r²SCAN with HSE06 band edges gives a Sc-on-Sr antisite defect (Sc_Sr) in O6 Sc2 Sr3 (#139) (site 2a at 0 0 0, in the growth that favours it most) (remark: further charges may be stable) a formation energy with Fermi level at valence band top (charge +1) of -2.57 eV. r²SCAN with HSE06 band edges gives Mg substituting for Al (Mg_Al) in Al7 N8 Y1 (#8) (site 2a at 0.1 0 0.67, in the growth that favours it most) (remark: further charges may be stable) a formation energy with Fermi level at valence band top (charge 0) of 1.36 eV and a formation energy with Fermi level at valence band top (charge -1) of 2.35 eV. r²SCAN+rVV10 with HSE06 band edges predicts that N on S's site in CuScSb2S5 (Cmc21) (site 4a at 0 0.21 0.8, in the growth that favours it most) has a formation energy with Fermi level at valence band top (charge +1) of 3.29 eV, a formation energy with Fermi level at valence band top (charge 0) of 2.79 eV and a formation energy with Fermi level at valence band top (charge -1) of 2.81 eV. r²SCAN with HSE06 band edges predicts that an Al-on-Te antisite defect (Al_Te) in Al1 O6 Te1 Y1 (#163) (in the growth that favours it most) (remark: further charges may be stable) has a formation energy with Fermi level at valence band top (charge 0) of 5.44 eV, a formation energy with Fermi level at valence band top (charge -1) of 7.43 eV, a formation energy with Fermi level at valence band top (charge -2) of 9.29 eV and a formation energy with Fermi level at valence band top (charge -3) of 12.22 eV. r²SCAN with HSE06 band edges gives N substituting for S (N_S) in Be2 S1 Te1 (#122) (in the growth that favours it most) (remark: further charges may be stable) a formation energy with Fermi level at valence band top (charge 0) of 2.06 eV and a formation energy with Fermi level at valence band top (charge -1) of 2.53 eV. r²SCAN with HSE06 band edges gives Ag vacancy in AgCd2AlO4 (I-42m) (in equilibrium with the phases into which the crystal would decompose) (remark: further charges may be stable) a formation energy with Fermi level at valence band top (charge 0) of 1.01 eV and a formation energy with Fermi level at valence band top (charge -1) of 1.95 eV. r²SCAN with HSE06 band edges gives Nb on Hf's site in CaHfS3 (Pnma) (in the growth that favours it most) (remark: further charges may be stable) a formation energy with Fermi level at valence band top (charge +1) of -0.43 eV, a formation energy with Fermi level at valence band top (charge 0) of 0.98 eV, a formation energy with Fermi level at valence band top (charge -1) of 2.78 eV and a formation energy with Fermi level at valence band top (charge -2) of 4.97 eV. r²SCAN with HSE06 band edges predicts that Al on Be's site in BaBe2Si2O7 (Pmn21) (in the growth that favours it most) has a formation energy with Fermi level at valence band top (charge +1) of -3.90 eV, a formation energy with Fermi level at valence band top (charge 0) of 2.81 eV, a formation energy with Fermi level at valence band top (charge -1) of 8.66 eV, a formation energy with Fermi level at valence band top (charge -2) of 16.36 eV and a formation energy with Fermi level at valence band top (charge -3) of 23.54 eV. r²SCAN with HSE06 band edges predicts that a Cu self-interstitial (Cu_i) in Ag1 Cu3 O2 (#166) (in the growth that favours it most) has a formation energy with Fermi level at valence band top (charge 0) of 1.66 eV. r²SCAN with HSE06 band edges gives a Cu-on-Ge antisite defect (Cu_Ge) in Cu2 Ge1 Se3 (#9) (in the growth that favours it most) (remark: further charges may be stable) a formation energy with Fermi level at valence band top (charge -2) of 1.65 eV and a formation energy with Fermi level at valence band top (charge -3) of 2.60 eV. r²SCAN+rVV10 with HSE06 band edges gives Sb substituting for Se (Sb_Se) in Ga1 Se1 (#12) (site 4i at 0.34 0 0.32, in the growth that favours it most) (remark: further charges may be stable) a formation energy with Fermi level at valence band top (charge 0) of 1.15 eV and a formation energy with Fermi level at valence band top (charge -1) of 1.69 eV. r²SCAN with HSE06 band edges gives a Zn-on-W antisite defect (Zn_W) in O4 W1 Zn2 (#15) (in the growth that favours it most) (remark: further charges may be stable) a formation energy with Fermi level at valence band top (charge 0) of 2.43 eV, a formation energy with Fermi level at valence band top (charge -1) of 3.66 eV and a formation energy with Fermi level at valence band top (charge -2) of 4.85 eV. r²SCAN with HSE06 band edges gives interstitial H (H_i) in Ge1 O8 Ti3 (#21) (in the growth that favours it most) (remark: further charges may be stable) a formation energy with Fermi level at valence band top (charge +1) of -2.38 eV, a formation energy with Fermi level at valence band top (charge 0) of 1.31 eV and a formation energy with Fermi level at valence band top (charge -1) of 6.22 eV. r²SCAN with HSE06 band edges predicts that a vacancy on the Dy sublattice (V_Dy) in Cu1 Dy3 Ge1 Se7 (#173) (in the growth that favours it most) (remark: further charges may be stable) has a formation energy with Fermi level at valence band top (charge +3) of 2.84 eV, a formation energy with Fermi level at valence band top (charge +1) of 2.42 eV, a formation energy with Fermi level at valence band top (charge -1) of 3.55 eV, a formation energy with Fermi level at valence band top (charge -2) of 3.65 eV and a formation energy with Fermi level at valence band top (charge -3) of 4.67 eV. r²SCAN with HSE06 band edges predicts that interstitial Ag in Ag2SiO3 (P212121) (in equilibrium with the phases into which the crystal would decompose) has a formation energy with Fermi level at valence band top (charge +1) of 0.28 eV, a formation energy with Fermi level at valence band top (charge 0) of 2.21 eV and a formation energy with Fermi level at valence band top (charge -1) of 4.83 eV. r²SCAN+rVV10 with HSE06 band edges predicts that Si substituting for P (Si_P) in Na1 P15 (#2) (site 2i at 0.34 0.69 0.93, in the growth that favours it most) (remark: further charges may be stable) has a formation energy with Fermi level at valence band top (charge 0) of 1.37 eV and a formation energy with Fermi level at valence band top (charge -1) of 2.30 eV. r²SCAN with HSE06 band edges predicts that a S-on-Te antisite defect (S_Te) in S2 Te1 Zn3 (#9) (in the growth that favours it most) has a formation energy with Fermi level at valence band top (charge 0) of 0.09 eV. r²SCAN+rVV10 with HSE06 band edges predicts that Zn vacancy in CdZn3Se4 (Amm2) (site 2a at 0 0 0.5, in the growth that favours it most) (remark: further charges may be stable) has a formation energy with Fermi level at valence band top (charge +2) of 1.87 eV, a formation energy with Fermi level at valence band top (charge 0) of 2.28 eV, a formation energy with Fermi level at valence band top (charge -1) of 2.34 eV and a formation energy with Fermi level at valence band top (charge -2) of 3.10 eV. r²SCAN+rVV10 with HSE06 band edges predicts that Sm incorporated on the Sc sublattice in scandium(III) telluride (Fddd) (Wyckoff position 16g (0.12, 0.12, 0.37), chemical potential limit giving the lowest defect formation energy) has a formation energy with Fermi level at valence band top (charge 0) of 0.31 eV. r²SCAN+rVV10 with HSE06 band edges gives Ni substituting for Rh (Ni_Rh) in F1 Rh1 S1 (#156) (in the growth that favours it most) (remark: further charges may be stable) a formation energy with Fermi level at valence band top (charge +1) of 1.17 eV, a formation energy with Fermi level at valence band top (charge 0) of 1.94 eV and a formation energy with Fermi level at valence band top (charge -1) of 3.17 eV. r²SCAN with HSE06 band edges gives a vacancy on the As sublattice (V_As) in As6 Ca5 Ga2 (#55) (site 4h at 0.02 0.41 0.5, in the growth that favours it most) a formation energy with Fermi level at valence band top (charge +1) of 0.56 eV, a formation energy with Fermi level at valence band top (charge 0) of 0.90 eV and a formation energy with Fermi level at valence band top (charge -1) of 1.29 eV. r²SCAN with HSE06 band edges predicts that Si substituting for Al (Si_Al) in Al2 Ge1 Se1 (#122) (in the growth that favours it most) (remark: further charges may be stable) has a formation energy with Fermi level at valence band top (charge +1) of 0.41 eV and a formation energy with Fermi level at valence band top (charge -1) of 3.76 eV. r²SCAN with HSE06 band edges predicts that F substituting for O (F_O) in Ge1 O6 Sr1 Te1 (#149) (in the growth that favours it most) has a formation energy with Fermi level at valence band top (charge +1) of -1.97 eV, a formation energy with Fermi level at valence band top (charge 0) of 1.91 eV and a formation energy with Fermi level at valence band top (charge -1) of 5.80 eV. r²SCAN with HSE06 band edges gives Sr substituting for Ag (Sr_Ag) in Ag2 Be1 S4 Sn1 (#82) (site 2a at 0 0 0, in the growth that favours it most) (remark: further charges may be stable) a formation energy with Fermi level at valence band top (charge +1) of 0.25 eV and a formation energy with Fermi level at valence band top (charge -1) of 3.86 eV.